Calculated properties

| Crystal | Space group | Functional | Result |
|---|---|---|---|
| CoRe6Mo | P-6m2, #187 | PBEsol | volume of the unit cell 113.1 Å³; number of formula units Z 1 |
| Sn6Te3Se2S | C2/m, #12 | r2SCAN+rVV10 | unit cell volume (Z = 2) 687.8 Å³; volume per atom 28.66 Å³ |